[r2SCAN+rVV10] AmOBr in P4/nmm, calculated at 300 K: median free path (heat carriers) = 19 nm, median speed (heat carriers) = 2.0 km/s, median lifetime (heat carriers) = 12 ps
[r2SCAN+U] ZnMo2O4 in Fd-3m, at 600 K: median free path (heat carriers) = 48 nm, median speed (heat carriers) = 3.0 km/s, median lifetime (heat carriers) = 14 ps
[r2SCAN+rVV10] InSiS₃ in P-31m, calculated at 600 K: median free path (heat carriers) = 42 nm, median speed (heat carriers) = 3.1 km/s, median lifetime (heat carriers) = 13 ps
[r2SCAN meta-GGA] LiBeBO₃ in P-1, calculated at 600 K: median free path (heat carriers) = 23 nm, median speed (heat carriers) = 4.5 km/s, median lifetime (heat carriers) = 4.1 ps
[r2SCAN+rVV10] ZnBeTe₂ in Cm, calculated at 600 K: median free path (heat carriers) = 72 nm, median speed (heat carriers) = 2.1 km/s, median lifetime (heat carriers) = 33 ps
[r2SCAN meta-GGA] Gd₃ScO₆ in Cmc2₁, calculated at 300 K: median free path (heat carriers) = 55 nm, median speed (heat carriers) = 2.7 km/s, median lifetime (heat carriers) = 17 ps